First-principles data

crystal & symmetry & theory & remark & result \\
\hline
NbAs2 (niobium diarsenide) & C2/m, No. 12 & DFT (PBEsol) & - & volume of the conventional unit cell 212.4 Å³; number of atoms in the cell 12 \\
LiCa2Rh2 & Immm, No. 71 & r2SCAN meta-GGA & - & volume of the conventional unit cell (Z = 2) 205.4 Å³; volume per atom 20.54 Å³ \\
Hf2TaSe6 & C2/m, No. 12 & r²SCAN+D3(BJ) & - & unit cell volume 441.3 Å³; number of formula units Z 2 \\
SrAgGe3 & I4mm, No. 107 & HISS & - & unit cell volume 218.5 Å³; number of formula units Z 2 \\
Hg2(S2)(SO4) & C2 & r²SCAN+rVV10 & - & volume of the conventional unit cell (18 atoms) 303.8 Å³ \\
Sr2La2CuAgO8 & Amm2, No. 38 & r2SCAN meta-GGA & - & unit cell volume 389.3 Å³; number of formula units Z 2; volume per atom 13.91 Å³ \\
CsLi2TeCl & I4mm, No. 107 & r2SCAN meta-GGA & - & cell volume V 294.0 Å³; number of atoms in the cell 10; volume per atom 29.40 Å³ \\
TaPtCoZn & F-43m, No. 216 & PET-OMat-S (machine-learned potential) & not the ground state & cell volume V 235.9 Å³; number of formula units Z 4; volume per atom 14.74 Å³ \\